Calculated properties

compound	space group	case	method	result
Fe7O4(PO4)4	P-1	-	r2SCAN+U	μ_0M_s 0.13 T
Nb10Si6C	P-31m	-	r2SCAN	Δa/a (%) per 1% ΔV/V 0.31; % change in c per 1% change in cell volume 0.38
BaNi2Al3	Cmcm	-	r2SCAN	K0 90 GPa
ZnIn2Se2S2	C2, no. 5	at 300 K	r2SCAN+rVV10	κ_lat 6.1 W/(m K); lattice thermal conductivity without isotope scattering 6.2 W/(m K); phonon thermal conductivity for a grain size of 100 nm 3.2 W/(m K); lattice heat diffusivity 4.0 mm²/s; ρc_v 1.53 MJ/(m³ K); mode-heat-capacity-weighted average anharmonic linewidth as a percentage of frequency 1.3